formula; symmetry; case; theory; remark; formation energy with the Fermi level at midgap [eV]
gallium aluminum antimonide (GaAl3Sb4); P-43m; Si_Al center, at the chemical potential limit most favorable to the defect; r2SCAN+rVV10 with HSE06 band edges; -; 0.62
half-Heusler ScPdSb; -; V_Pd center, at the chemical potential limit most favorable to the defect; r2SCAN with HSE06 band edges; further charges may be stable; 0.59
lanthanum magnesium platinum oxide (La2MgPtO6); P21/c; Pt_La center, at the chemical potential limit most favorable to the defect; r2SCAN with HSE06 band edges; -; 2.36
intermetallic Y3Au3Bi4; I-43d; Fe_Y center, at the chemical potential limit most favorable to the defect; r2SCAN+rVV10 with HSE06 band edges; -; 2.43
zirconium oxide (ZrO2); Pca21; Be_Zr center, at the chemical potential limit most favorable to the defect; r2SCAN with HSE06 band edges; further charges may be stable; 1.62
BeZnGe2As4; I-42m; H_i center, at the chemical potential limit most favorable to the defect; r2SCAN with HSE06 band edges; -; 1.56
H-LaBO3; P21/m; Cl_O center, Wyckoff 2e, fractional coordinates (0.83, 0.25, 0.88), defect formation energy minimized over allowed chemical potentials; r2SCAN with HSE06 band edges; -; 2.01
MgHgSi2P4; I-4; Li_Hg center, at the chemical potential limit most favorable to the defect; r2SCAN with HSE06 band edges; -; 0.30
Cu(C4H4N2)(SCN); P21; N vacancy, site 2a at 0.13 0.93 0.42, in equilibrium with the phases into which the crystal would decompose; r2SCAN+rVV10 with HSE06 band edges; -; -0.04
Ag2Mo2O7; P-1; interstitial H, in equilibrium with the phases into which the crystal would decompose; r2SCAN with HSE06 band edges; further charges may be stable; 0.44
Ag3Cu3P2S8; P1; S_i center, at the chemical potential limit most favorable to the defect; r2SCAN with HSE06 band edges; -; 1.70
scheelite-type SrMoO4; I41/a; F on O's site, in the growth that favours it most; r2SCAN with HSE06 band edges; -; 0.32
BiSb7Te12; C2/m; V_Te center, Wyckoff 8j, (x, y, z) = (0.03, 0.38, 0.35), defect E_f minimized over growth conditions; r2SCAN+rVV10 with HSE06 band edges; further charges may be stable; 1.36
gallium arsenide (GaAs); -; Cr_Ga center, at the chemical potential limit most favorable to the defect; r2SCAN with HSE06 band edges; -; 1.31
strontium oxide (SrO2); Pnma; V_Sr center, chemical potential limit: equilibrium with host decomposition phases; r2SCAN with HSE06 band edges; further charges may be stable; 0.07
silver zinc gallium telluride (AgZnGaTe3); Cm; Ga_Zn center, at the chemical potential limit most favorable to the defect; r2SCAN+rVV10 with HSE06 band edges; -; 0.44
barium hafnium titanium oxide (Ba2HfTiO6); P4mm; F_O center, 1b site (0.5, 0.5, 0.96), under growth conditions most favorable to the defect; r2SCAN with HSE06 band edges; further charges may be stable; -1.43
strontium terbium aluminum selenide (Sr2TbAlSe5); Cmc21; Li_Sr center, 4a site (0, 0.12, 0), most favorable growth conditions for the defect; r2SCAN+rVV10 with HSE06 band edges; -; 0.57
CuAu-ordered Ga2AsP; -; As_Ga center, at the chemical potential limit most favorable to the defect; r2SCAN with HSE06 band edges; further charges may be stable; 1.69
Cs2I4O11; P21/c; Cs_i center, chemical potential limit: equilibrium with host decomposition phases; r2SCAN with HSE06 band edges; further charges may be stable; 2.78
Ag2Ga2TeS3; C2; Ga_Ag center, at the chemical potential limit most favorable to the defect; r2SCAN with HSE06 band edges; further charges may be stable; 1.05
BaTe2F10; C2/c; H_i center, at the chemical potential limit most favorable to the defect; r2SCAN+rVV10 with HSE06 band edges; -; 1.38
Sr2Si2Se5; P21/c; V_Se center, Wyckoff 4e, fractional coordinates (0.09, 0.08, 0.94), defect formation energy minimized over allowed chemical potentials; r2SCAN+rVV10 with HSE06 band edges; further charges may be stable; 1.35
Na2HfSi2O7; P-1; Mg_Na center, 2i site at (0.26, 0.15, 0.51), under the growth conditions most favorable for the defect; r2SCAN with HSE06 band edges; further charges may be stable; 0.24